cubic AlAu$_2$Mg [Fm$\bar{3}$m] by PET-MAD-S 1.6 (machine-learned potential) -> unit cell volume (Z = 4) 265.8 Å³, volume per atom 16.61 Å³
monoclinic C$_8$H$_7$NO$_2$S [P2$_1$/c] by r2SCAN+rVV10 -> unit cell volume 795.7 Å³, number of atoms in the cell 76
monoclinic Ni$_3$Cu$_2$O$_5$ [C2/m] by PBE+U -> unit cell volume (20 atoms) 200.2 Å³
orthorhombic CoLiF$_4$ [Pnc2] by r2SCAN+U -> unit cell volume 125.5 Å³, number of atoms in the cell 12
cubic BiAu$_4$Pr [F$\bar{4}$3m] by DFT-r2SCAN -> unit cell volume (Z = 4) 523.9 Å³
D019 Co$_3$Nb by DFT-PBE -> unit cell volume (Z = 2) 95.99 Å³
tetragonal CsHBr$_2$ [I4/mcm] by DFT-HSE06 -> unit cell volume 576.8 Å³, number of formula units Z 4
Ge-III by GFN1-xTB (tight binding) -> unit cell volume 268.6 Å³, number of atoms in the cell 12